Computed values

HgZn5Se2Te4 (space group P3m1, no. 156) by Stillinger-Weber (force field) → lowest optical phonon at the zone centre (negative if imaginary) 27.48 cm⁻¹
Sr3Co2O6 (space group I4/mmm, no. 139) by PET-OMat-S (machine-learned potential) → lowest optical phonon at the zone centre (negative if imaginary) 77.69 cm⁻¹
Sn2GeSi5 (space group P3m1, no. 156), +1.6% biaxial strain in the (0001) plane by HSE06 → lowest optical phonon at the zone centre (negative if imaginary) 50.74 cm⁻¹
CsAgH2I4 (space group I422, no. 97), on the lattice of CsKH2I4 by PBEsol → lowest optical phonon at the zone centre (negative if imaginary) -74.51 cm⁻¹
HfTe4 (space group P4/mcc, no. 124) by PBEsol → lowest optical phonon at the zone centre (negative if imaginary) 63.41 cm⁻¹
PdCu2 (space group C2/m) by EAM (force field) → lowest optical phonon at the zone centre (negative if imaginary) 103.6 cm⁻¹
MoZnSb (space group I4mm) by PBEsol → lowest optical phonon at the zone centre (negative if imaginary) 157.4 cm⁻¹, resistivity from phonons at 300 K (in the basal plane) 51.84 μΩ cm, resistivity from phonons at 300 K (along c) 79.25 μΩ cm, electron-phonon coupling constant λ 0.511, electrons' mean free path at 300 K 2.497 nm
ScTiAg (space group P4/nmm, no. 129) by PET-OMAD-S (machine-learned potential) → lowest optical phonon at the zone centre (negative if imaginary) 79.62 cm⁻¹
CS2 (space group P42/mnm) by r2SCAN+D3(BJ) → lowest optical phonon at the zone centre (negative if imaginary) 53.71 cm⁻¹
AuInGe2O6 (space group R3, no. 146) by PBEsol → lowest optical phonon at the zone centre (negative if imaginary) 89.37 cm⁻¹
B2ClBr5 (space group Pm, no. 6), at 2 GPa by PET-MAD-S 1.6+D3(BJ) (machine-learned potential) → lowest optical phonon at the zone centre (negative if imaginary) 38.73 cm⁻¹
In6N2P3As (space group Cm, no. 8) by PET-OMat-S (machine-learned potential) → lowest optical phonon at the zone centre (negative if imaginary) 49.14 cm⁻¹